First-principles data

Au5Co [Cmmm, #65] / DFT (PBEsol) (remark: not the ground state) / volume of the conventional unit cell (Z = 2): 193.1 Å³
As2Co3Mn5 [P4_2/mmc, #131] / DFT (r2SCAN) / cell volume V: 271.6 Å³ / number of formula units Z: 2